a-Sn0.64W0.2Al0.16Ox by r²SCAN+rVV10 (remark: a learned potential made the glass; this method failed its lab check; its conductivities tend to be low) => harmonic (Allen-Feldman) thermal conductivity at 100 K 0.372 W m-1 K-1, harmonic (Allen-Feldman) thermal conductivity at 150 K 0.493 W m-1 K-1, harmonic (Allen-Feldman) thermal conductivity at 200 K 0.578 W m-1 K-1, harmonic (Allen-Feldman) thermal conductivity at 250 K 0.639 W m-1 K-1, harmonic (Allen-Feldman) thermal conductivity at 400 K 0.740 W m-1 K-1, harmonic (Allen-Feldman) thermal conductivity at 500 K 0.773 W m-1 K-1